Computed values

With PET-OMat-S (machine-learned potential), we obtain for Hf3Rh in Pm-3n a unit cell volume of 156.4 Å³, a number of atoms in the cell of 8 and a volume per atom of 19.55 Å³.
Calculations on pyrite-type SnO2 in Pa-3 with HISS yield a unit cell volume (12 atoms) of 128.8 Å³.